First-principles data

## PdTe2 (space group Pnnm, No. 58)
r2SCAN results
unit cell volume: 155.4 Å³
number of atoms in the cell: 6
volume per atom: 25.89 Å³

## monoclinic WP2
HSE06 results
unit cell volume (Z = 4): 173.3 Å³
volume per atom: 14.45 Å³

## RhSmGe (space group Pnma, No. 62)
PBE results
unit cell volume: 236.8 Å³
number of formula units Z: 4

## Sb3InTe6 (space group R3m)
rev-vdW-DF2 results
unit cell volume (hexagonal axes, Z = 3): 967.2 Å³